{"formula": "Nb3Au", "sg": "Pm-3n", "xc": "r2SCAN+rVV10, corrected for spin-orbit coupling", "formation energy per atom [eV per atom]": -0.17}
{"formula": "MgPt2Zn2Zr", "sg": "P-3m1", "xc": "r2SCAN", "formation energy per atom [eV per atom]": -0.72}
{"formula": "Ba3O9Y4", "sg": "R3", "xc": "SCAN", "remark": "doubtful: it includes the strain energy of another functional's geometry", "formation energy per atom [eV per atom]": -3.56}
{"formula": "B20 RhSn", "xc": "r2SCAN+rVV10", "remark": "doubtful: it includes the strain energy of another functional's geometry", "formation energy per atom [eV per atom]": -0.52}
{"formula": "ScAg3As2O8", "sg": "C2/m", "xc": "PBEsol", "formation energy per atom [eV per atom]": -1.33}
{"formula": "Hg-1223 (Ba2Ca2Cu3HgO8)", "xc": "r2SCAN", "formation energy per atom [eV per atom]": -1.92}
{"formula": "Hf2N2TaTi", "sg": "Amm2", "xc": "r2SCAN", "formation energy per atom [eV per atom]": -1.27}
{"formula": "Cs2ZnGe3Se8", "sg": "P212121", "xc": "vdW-DF-cx", "formation energy per atom [eV per atom]": -0.64}
{"formula": "TiTlBr6", "sg": "R-3", "xc": "r2SCAN", "formation energy per atom [eV per atom]": -1.17}
{"formula": "As7K2Ni12", "sg": "P-6", "xc": "r2SCAN", "formation energy per atom [eV per atom]": -0.27}
{"formula": "Co5Ge", "sg": "P4/mmm", "xc": "r2SCAN", "formation energy per atom [eV per atom]": 0.04}
{"formula": "Bi2GaSnTe6", "sg": "P-1", "xc": "r2SCAN+rVV10", "formation energy per atom [eV per atom]": -0.25}